Computed values

With r2SCAN, we obtain for AcTiAsO2 [No. 63] a cell volume of 339.0 Å³, a number of atoms in the cell of 20 and a volume per atom of 16.95 Å³.